Calculated properties

KNbMo₂Si₆N₁₂ (#193) was studied in DFT (r2SCAN), where its total magnetic moment per formula unit equals 0.00 μB. La₂O₂Se (#139) was studied in DFT (r2SCAN), where its total magnetic moment per formula unit equals 0.00 μB. Within DFT (PBE), Ta₂Os₄PtAu (#139) is found to have a total magnetic moment per formula unit of 0.00 μB. Ti₃VC₂Sb₂ (#156) was studied in DFT (r2SCAN), where its total magnetic moment per formula unit equals 0.00 μB. Within DFT (r2SCAN), MgHfO₂F₂ (#65) is found to have a total magnetic moment per formula unit of 0.00 μB. Sr₅VSb₄ (#5) was studied in DFT (r2SCAN), where its total magnetic moment per formula unit equals 0.00 μB. TaVOs₂ (#225) was studied in DFT (PBE), where its total magnetic moment per formula unit equals 0.00 μB. MnCO3 (P2/c) was studied in vdW-DF-C09 (remark: not the ground state), where its total magnetic moment per formula unit equals 5.0 μB.